Computed values

Ti<sub>2</sub>WRh<sub>9</sub> (P4/mmm)
functional: DFT-r2SCAN
interband ε2 (0.5 eV): 29
interband ε2 (0.75 eV): 32
interband ε2 (1 eV): 53
interband ε2 (1.25 eV): 42
interband ε2 (1.5 eV): 48
interband ε2 (2 eV): 46